Simulation summary

[r²SCAN] Ba2CuReO6 in I4mm: density = 7.54 g/cm^3, decomposition energy ΔEd (compound minus competing phases) = -11 meV per atom, cohesive energy = 5.51 eV per atom
[r²SCAN] monoclinic ZnIn2SeS3 in P21/m: density = 4.54 g/cm^3, cohesive energy = 3.33 eV per atom
[GGA-PBEsol] MgCd3Ag4 in Im-3m: density = 9.128 g/cm^3, mean nearest-neighbor separation = 2.861 Å, unit-cell edge length a = 6.608 Å, Mg–neighbour distance averaged over the 8 closest atoms = 2.861 Å, Cd–neighbour distance averaged over the 8 closest atoms = 2.861 Å
[GGA-PBEsol] A15 Ti3Ir in Pm-3n: density = 9.17 g/cm^3, N(EF) = 1.47 per eV per atom
[r2SCAN+rVV10] trigonal LaCuZnP2 in P3m1: density = 5.73 g/cm^3, decomposition energy ΔEd (compound minus competing phases) = -32 meV per atom, cohesive energy = 4.34 eV per atom
[r²SCAN] triclinic NaAg2F6 in P1: density = 4.23 g/cm^3, decomposition energy ΔEd (compound minus competing phases) = 77 meV per atom, cohesive energy = 2.97 eV per atom, N(EF) = 0.22 per eV per atom
[r²SCAN] RhAuBi2 in P-3m1: density = 12.71 g/cm^3, decomposition energy ΔEd (compound minus competing phases) = 54 meV per atom, cohesive energy = 3.47 eV per atom, N(EF) = 0.57 per eV per atom
[r2SCAN+U] tetragonal molybdenum ferrite in P4122: density = 5.53 g/cm^3, decomposition energy ΔEd (compound minus competing phases) = 11 meV per atom
[r2SCAN+rVV10] Na2AgBi in P4/mmm: density = 6.14 g/cm^3, decomposition energy ΔEd (compound minus competing phases) = 224 meV per atom, cohesive energy = 2.12 eV per atom, N(EF) = 0.30 per eV per atom
[r2SCAN+U] Mn3O4 in I41/amd: density = 4.80 g/cm^3, decomposition energy ΔEd (compound minus competing phases) = -62 meV per atom [experiment: density = 4.8 g/cm³ (hausmannite)]
[r²SCAN] cubic MgTiIr2 in Fm-3m: density = 13.02 g/cm^3, decomposition energy ΔEd (compound minus competing phases) = -80 meV per atom, cohesive energy = 6.02 eV per atom
[GGA-PBE] barium monoferrite (BaFe2S4): density = 4.04 g/cm^3, decomposition energy ΔEd (compound minus competing phases) = 21 meV per atom, cohesive energy = 4.39 eV per atom
[r²SCAN] monoclinic Sr2TaMoO6 in C2/m: density = 6.99 g/cm^3, decomposition energy ΔEd (compound minus competing phases) = 9 meV per atom, cohesive energy = 6.40 eV per atom
[r2SCAN+D4] rhombohedral ScAsO3 in R3c: density = 4.52 g/cm^3, decomposition energy ΔEd (compound minus competing phases) = 242 meV per atom
[r2SCAN+rVV10] tetragonal Ra2ZnN2 in I4/mmm: density = 7.55 g/cm^3, decomposition energy ΔEd (compound minus competing phases) = -43 meV per atom, cohesive energy = 3.42 eV per atom
[r²SCAN] Nb2HgC in P63/mmc, no spin: density = 10.52 g/cm^3, N(EF) = 0.394 per eV per atom
[r2SCAN+rVV10] Eu2SnCl6 in P-62m: density = 4.86 g/cm^3, cohesive energy = 4.07 eV per atom
[r²SCAN] Ni2Al2Si in P3m1: density = 5.13 g/cm^3, decomposition energy ΔEd (compound minus competing phases) = -12 meV per atom, cohesive energy = 4.83 eV per atom, N(EF) = 0.19 per eV per atom
[r²SCAN] hexagonal Zn2Mo3O8 in P63mc: density = 6.36 g/cm^3, decomposition energy ΔEd (compound minus competing phases) = -31 meV per atom, cohesive energy = 5.27 eV per atom
[r²SCAN] tetragonal Na2Re2BAs2 in I4/mmm: density = 7.63 g/cm^3, cohesive energy = 4.32 eV per atom, N(EF) = 0.31 per eV per atom
[r2SCAN+U] orthorhombic lanthanum vanadite: density = 6.49 g/cm^3
[r²SCAN] rhombohedral V2Ni3Si in R-3m: density = 7.21 g/cm^3, decomposition energy ΔEd (compound minus competing phases) = -6 meV per atom, cohesive energy = 5.09 eV per atom, N(EF) = 0.95 per eV per atom
[r²SCAN] hP6-tungsten diboride: density = 11.93 g/cm^3, cohesive energy = 7.15 eV per atom, N(EF) = 0.107 per eV per atom [experiment: WB2 (hexagonal): density = 12.75 g/cm³]
[r²SCAN] hexagonal calcium oxide in P63/mmc: density = 3.36 g/cm^3, cohesive energy = 5.52 eV per atom [experiment: CaO (Fm-3m): cohesive energy = 254.7 kcal/mol; CaO (cubic, Fm-3m): density = 3.4 g/cm³ (293 K)]